crystal & space group & functional & remark & result \\
\hline
Ag$_{5}$Bi$_{4}$S$_{9}$ & No. 139 & r2SCAN+rVV10 & - & total spin moment 0.00 μB per formula unit \\
SbBr$_{2}$Cl$_{9}$ & No. 2 & r2SCAN+rVV10 & - & magnetic moment 0.00 μB/formula unit \\
VFePd4 & Cmmm & GGA-PBEsol & doubtful & net moment per formula unit 0.00 μB \\
CrCoGe & No. 189 & GGA-PBE & - & magnetic moment 0.98 μB per formula unit \\
Ru$_{2}$TaSb & No. 139 & GGA-PBEsol & - & magnetic moment per formula unit 0.00 μB \\
SbBr$_{2}$F & No. 40 & r2SCAN+D4 & - & magnetic moment 0.00 μB/formula unit \\
Rb$_{3}$SrCo$_{4}$O$_{8}$ & No. 81 & r2SCAN+U & - & total spin moment 1.00 μB/formula unit \\
VSeTe & No. 164 & PBE+D3(BJ) & another spin order may be lower & net moment per formula unit 0.89 μB \\
MgTi$_{4}$Ag$_{2}$Zn & No. 166 & GGA-PBEsol & another spin order may be lower & magnetic moment 2.04 μB per formula unit \\
LaAcAl$_{2}$O$_{6}$ & No. 51 & r²SCAN & - & magnetic moment 0.00 μB per formula unit \\
Li$_{6}$NHBr$_{2}$ & No. 225 & r2SCAN+D4 & - & net moment 0.00 μB/formula unit \\
LaGdCuTiO$_{6}$ & No. 7 & r2SCAN+U & - & net moment 0.00 μB/formula unit \\